{"formula": "Rb₅N₂I₄", "sg": "P2/m", "xc": "hybrid DFT (HSE06)", "theoretical minimum direct band gap [eV]": 1.72, "theoretical fundamental gap including spin–orbit effects [eV]": 1.63}
{"formula": "AuAg4CuSn4", "sg": "Pm", "case": "at 1 GPa", "xc": "SCAN", "mean density of states in a window of roughly ±0.2 eV centred on EF [states/eV per atom]": 0.293}
{"formula": "rhombohedral Bi₂Se₃(0001)/cubic CdSe(111)A heterointerface", "xc": "r²SCAN+rVV10 with HSE06 band edges", "Ev(Bi₂Se₃) - Ev(CdSe) [eV]": 0.800, "Ec(Bi₂Se₃) - Ec(CdSe) [eV]": -0.369}
{"formula": "SrMg₂As₂", "sg": "P-3m1", "case": "strontium on the magnesium site (SrMg), under the most favorable growth conditions for the defect", "xc": "r²SCAN+rVV10 with HSE06 band edges", "formation energy at the VBM for charge state 0 [eV]": 1.07}